First-principles data

At the r2SCAN+rVV10 level, lithium barium thorium selenide (Li₂Ba₂ThSe₅) (space group C2/m, monoclinic) shows a B/G ratio of 1.78, a compressional wave velocity of 3.49 km s⁻¹, a speed of sound (transverse waves) of 1.98 km s⁻¹, an average speed of sound of 2.20 km s⁻¹, a θD of 217 K and a κL,min of 0.45 W m-1 K-1. According to GGA-PBEsol, Zr4NiPtGe2Si2 (space group Cm) has a longitudinal wave velocity of the polycrystalline aggregate of 5.779 km s⁻¹, an isotropic aggregate VS of 3.155 km s⁻¹ and an elastic Debye temperature θD of 410.5 K. According to r²SCAN, A15 V₃Pt (space group Pm-3n, cubic) has a principal EFG component Vzz at the V site of 0.48 ×10²¹ V/m², an EFG asymmetry (V) of 0.17, a size of the V NMR quadrupolar coupling CQ of 0.598 MHz and a highest pure quadrupole resonance frequency of vanadium of 0.128 MHz. According to r2SCAN+rVV10, a (211)-oriented zinc blende CdS surface (space group F-43m, cubic) has a specific surface energy of 0.75 J/m².